Simulation summary

| compound | symmetry | method | result |
|---|---|---|---|
| W4Ti3B8 | No. 71 | r²SCAN | volume of the conventional unit cell 299.7 Å³; number of formula units Z 2; volume per atom 9.990 Å³ |
| BaSb8 | P-1 | r²SCAN | volume of the conventional unit cell (Z = 2) 657.4 Å³; volume per atom 36.52 Å³ |
| Sn3MgO4 | No. 6 | PET-OMat-S (machine-learned potential) | volume of the conventional unit cell 162.4 Å³; number of atoms in the cell 8 |
| MnVB2 | No. 38 | GGA-PBEsol | volume of the conventional unit cell (Z = 2) 67.53 Å³ |
| dhcp Co | P63/mmc | GGA-PBE | volume of the conventional unit cell 43.73 Å³; number of atoms in the cell 4; volume per atom 10.93 Å³ |
| Pb4BaTe4S | No. 71 | GGA-PBEsol | volume of the conventional unit cell (Z = 2) 664.1 Å³; volume per atom 33.20 Å³ |
| PdGeS4 | P2/m | vdW-DF-C09 | volume of the conventional unit cell 112.1 Å³; number of formula units Z 1 |
| NiGe3 | P-1 | r²SCAN | volume of the conventional unit cell 1453 Å³; number of atoms in the cell 80 |